crystal & method & remark & result \\
\hline
amorphous H32N31B22Si15 at 2.492 g/cm³ & r2SCAN+rVV10 & a learned potential made the glass; this method failed its lab check; its conductivities tend to be low & harmonic (Allen-Feldman) thermal conductivity at 600 K 1.51 W m⁻¹ K⁻¹ \\
a-As$_{50}$Se$_{34}$Te$_{16}$ & r2SCAN+rVV10 & a learned potential made the glass; this method failed its lab check; its conductivities tend to be low & harmonic (Allen-Feldman) thermal conductivity at 100 K 0.130 W m⁻¹ K⁻¹; harmonic (Allen-Feldman) thermal conductivity at 150 K 0.137 W m⁻¹ K⁻¹; harmonic (Allen-Feldman) thermal conductivity at 200 K 0.140 W m⁻¹ K⁻¹; harmonic (Allen-Feldman) thermal conductivity at 250 K 0.142 W m⁻¹ K⁻¹; harmonic (Allen-Feldman) thermal conductivity at 400 K 0.143 W m⁻¹ K⁻¹; harmonic (Allen-Feldman) thermal conductivity at 500 K 0.144 W m⁻¹ K⁻¹ \\
a-Si$_{0.71}$H$_{0.29}$ (mass density 2.056 g cm⁻³) & r2SCAN+rVV10 & a learned potential made the glass; this method failed its lab check; its conductivities tend to be low & harmonic (Allen-Feldman) thermal conductivity at 100 K 0.338 W m⁻¹ K⁻¹; harmonic (Allen-Feldman) thermal conductivity at 150 K 0.432 W m⁻¹ K⁻¹; harmonic (Allen-Feldman) thermal conductivity at 200 K 0.490 W m⁻¹ K⁻¹; harmonic (Allen-Feldman) thermal conductivity at 250 K 0.526 W m⁻¹ K⁻¹; harmonic (Allen-Feldman) thermal conductivity at 400 K 0.576 W m⁻¹ K⁻¹; harmonic (Allen-Feldman) thermal conductivity at 500 K 0.590 W m⁻¹ K⁻¹ \\
non-crystalline HfO$_2$-Al$_2$O$_3$-La$_2$O$_3$-ZrO$_2$ (molar ratio 52.8:13.8:11.9:21.4) & r2SCAN+rVV10 & a learned potential made the glass; this method failed its lab check; its conductivities tend to be low & harmonic (Allen-Feldman) thermal conductivity at 600 K 0.981 W m⁻¹ K⁻¹ \\
a-Si$_{0.62}$B$_{0.21}$Zr$_{0.17}$O$_{1.895}$ & r2SCAN+rVV10 & a learned potential made the glass; this method failed its lab check; its conductivities tend to be low & harmonic (Allen-Feldman) thermal conductivity at 100 K 0.383 W m⁻¹ K⁻¹; harmonic (Allen-Feldman) thermal conductivity at 150 K 0.515 W m⁻¹ K⁻¹; harmonic (Allen-Feldman) thermal conductivity at 200 K 0.607 W m⁻¹ K⁻¹; harmonic (Allen-Feldman) thermal conductivity at 250 K 0.673 W m⁻¹ K⁻¹; harmonic (Allen-Feldman) thermal conductivity at 400 K 0.793 W m⁻¹ K⁻¹; harmonic (Allen-Feldman) thermal conductivity at 500 K 0.838 W m⁻¹ K⁻¹ \\
a-Si$_{0.7}$Zn$_{0.24}$Al$_{0.06}$O$_{1.73}$ & r2SCAN+rVV10 & a learned potential made the glass; this method failed its lab check; its conductivities tend to be low & harmonic (Allen-Feldman) thermal conductivity at 100 K 0.418 W m⁻¹ K⁻¹; harmonic (Allen-Feldman) thermal conductivity at 150 K 0.563 W m⁻¹ K⁻¹; harmonic (Allen-Feldman) thermal conductivity at 200 K 0.663 W m⁻¹ K⁻¹; harmonic (Allen-Feldman) thermal conductivity at 250 K 0.735 W m⁻¹ K⁻¹; harmonic (Allen-Feldman) thermal conductivity at 400 K 0.863 W m⁻¹ K⁻¹; harmonic (Allen-Feldman) thermal conductivity at 500 K 0.909 W m⁻¹ K⁻¹ \\
a-Ga$_{15}$Ge$_{30}$Se$_{55}$ & r2SCAN+rVV10 & a learned potential made the glass; this method failed its lab check; its conductivities tend to be low & harmonic (Allen-Feldman) thermal conductivity at 100 K 0.174 W m⁻¹ K⁻¹; harmonic (Allen-Feldman) thermal conductivity at 150 K 0.189 W m⁻¹ K⁻¹; harmonic (Allen-Feldman) thermal conductivity at 200 K 0.196 W m⁻¹ K⁻¹; harmonic (Allen-Feldman) thermal conductivity at 250 K 0.199 W m⁻¹ K⁻¹; harmonic (Allen-Feldman) thermal conductivity at 400 K 0.203 W m⁻¹ K⁻¹; harmonic (Allen-Feldman) thermal conductivity at 500 K 0.204 W m⁻¹ K⁻¹ \\